{"formula": "Mg2As", "sg": "I4/mmm, No. 139", "xc": "r2SCAN meta-GGA", "ΔE_hull [meV/atom]": 127, "cohesive energy (E_coh) [eV/atom]": 2.63, "DOS at the Fermi level [per eV per atom]": 0.16, "γ_bare [mJ/(mol K²)]": 1.14, "density ρ [g cm⁻³]": 3.49}
{"formula": "Y12Pd6Sn", "sg": "Im-3, No. 204", "xc": "r2SCAN meta-GGA", "ΔE_hull [meV/atom]": 22, "cohesive energy (E_coh) [eV/atom]": 4.76, "DOS at the Fermi level [per eV per atom]": 0.66, "γ_bare [mJ/(mol K²)]": 29.6, "density ρ [g cm⁻³]": 6.10, "formation energy E_f calculated with spin–orbit coupling (SOC) [eV/atom]": -0.689}
{"formula": "PrCo3Ga2", "sg": "P6/mmm, No. 191", "xc": "r2SCAN meta-GGA", "ΔE_hull [meV/atom]": 164, "DOS at the Fermi level [per eV per atom]": 0.63, "γ_bare [mJ/(mol K²)]": 9.00, "density ρ [g cm⁻³]": 8.16, "net non-4f magnetic moment [μB per formula unit]": 0.00}
{"formula": "Cs3Pb2Cl9", "sg": "P-3m1, No. 164", "xc": "r2SCAN+rVV10", "ΔE_hull [meV/atom]": 36, "cohesive energy (E_coh) [eV/atom]": 3.16, "DOS at the Fermi level [per eV per atom]": 0.04, "γ_bare [mJ/(mol K²)]": 1.5, "density ρ [g cm⁻³]": 4.21, "formation energy E_f calculated with spin–orbit coupling (SOC) [eV/atom]": -1.671}
{"formula": "FeO(O2)(SO4)", "sg": "P-1", "xc": "r2SCAN+rVV10", "ΔE_hull [meV/atom]": 100, "cohesive energy (E_coh) [eV/atom]": 4.16, "DOS at the Fermi level [per eV per atom]": 0.28, "γ_bare [mJ/(mol K²)]": 6.03, "density ρ [g cm⁻³]": 2.82}
{"formula": "LaRhIrAs2", "sg": "P4/nmm", "xc": "r2SCAN meta-GGA", "ΔE_hull [meV/atom]": 0.0, "cohesive energy (E_coh) [eV/atom]": 5.45, "DOS at the Fermi level [per eV per atom]": 0.54, "γ_bare [mJ/(mol K²)]": 6.35, "density ρ [g cm⁻³]": 10.33, "formation energy E_f calculated with spin–orbit coupling (SOC) [eV/atom]": -0.996}
{"formula": "Pd8Sb", "sg": "I4/mmm", "xc": "r2SCAN meta-GGA", "ΔE_hull [meV/atom]": 1, "cohesive energy (E_coh) [eV/atom]": 4.14, "DOS at the Fermi level [per eV per atom]": 0.99, "γ_bare [mJ/(mol K²)]": 20.88, "density ρ [g cm⁻³]": 11.65, "formation energy E_f calculated with spin–orbit coupling (SOC) [eV/atom]": -0.209}
{"formula": "CmRe2O8", "sg": "Fm-3m, No. 225", "xc": "r2SCAN meta-GGA", "ΔE_hull [meV/atom]": 46, "cohesive energy (E_coh) [eV/atom]": 5.92, "DOS at the Fermi level [per eV per atom]": 0.40, "γ_bare [×10⁻⁴ k_B/K per atom]": 1.14, "density ρ [g cm⁻³]": 5.54, "net magnetic moment [μB per formula unit]": 6.49}
{"formula": "Y3RhAg2In3", "sg": "P-62m, No. 189", "xc": "r2SCAN meta-GGA", "ΔE_hull [meV/atom]": 12, "cohesive energy (E_coh) [eV/atom]": 4.02, "DOS at the Fermi level [per eV per atom]": 0.64, "γ_bare [mJ/(mol K²)]": 13.50, "density ρ [g cm⁻³]": 7.63}
{"formula": "SrPdPtGe2", "sg": "I-4m2, No. 119", "xc": "r2SCAN meta-GGA", "ΔE_hull [meV/atom]": 35, "cohesive energy (E_coh) [eV/atom]": 4.64, "DOS at the Fermi level [per eV per atom]": 0.52, "γ_bare [mJ/(mol K²)]": 6.10, "density ρ [g cm⁻³]": 8.88, "formation energy E_f calculated with spin–orbit coupling (SOC) [eV/atom]": -0.761}
{"formula": "NbPd3", "sg": "P6_3/mmc, No. 194", "xc": "r2SCAN meta-GGA", "ΔE_hull [meV/atom]": 30, "cohesive energy (E_coh) [eV/atom]": 5.10, "DOS at the Fermi level [per eV per atom]": 0.56, "γ_bare [mJ/(mol K²)]": 5.28, "density ρ [g cm⁻³]": 11.18}
{"formula": "Hf2MnCu", "sg": "P4/mmm, No. 123", "xc": "r2SCAN meta-GGA", "ΔE_hull [meV/atom]": 81, "cohesive energy (E_coh) [eV/atom]": 5.05, "DOS at the Fermi level [per eV per atom]": 0.71, "γ_bare [mJ/(mol K²)]": 6.68, "density ρ [g cm⁻³]": 11.41, "formation energy E_f calculated with spin–orbit coupling (SOC) [eV/atom]": -0.102}
{"formula": "Pd2ScO4", "sg": "I4_1/a, No. 88", "xc": "r2SCAN meta-GGA", "ΔE_hull [meV/atom]": 33, "cohesive energy (E_coh) [eV/atom]": 5.08, "DOS at the Fermi level [per eV per atom]": 0.15, "γ_bare [mJ/(mol K²)]": 2.45, "density ρ [g cm⁻³]": 7.04}
{"formula": "CaSb3Se6", "sg": "P21/m", "xc": "r2SCAN+rVV10", "ΔE_hull [meV/atom]": 56, "cohesive energy (E_coh) [eV/atom]": 3.31, "DOS at the Fermi level [per eV per atom]": 0.25, "γ_bare [mJ/(mol K²)]": 6.0, "density ρ [g cm⁻³]": 5.38, "formation energy E_f calculated with spin–orbit coupling (SOC) [eV/atom]": -0.622}
{"formula": "Lu3Pt", "sg": "Pnma, No. 62", "xc": "r2SCAN meta-GGA", "ΔE_hull [meV/atom]": 17, "cohesive energy (E_coh) [eV/atom]": 5.44, "DOS at the Fermi level [per eV per atom]": 0.95, "γ_bare [mJ/(mol K²)]": 8.92, "density ρ [g cm⁻³]": 11.83, "formation energy E_f calculated with spin–orbit coupling (SOC) [eV/atom]": -0.771}
{"formula": "CaCuAs2", "sg": "Cmcm, No. 63", "xc": "r2SCAN meta-GGA", "ΔE_hull [meV/atom]": 72, "cohesive energy (E_coh) [eV/atom]": 3.57, "DOS at the Fermi level [per eV per atom]": 0.27, "γ_bare [mJ/(mol K²)]": 2.52, "density ρ [g cm⁻³]": 5.31}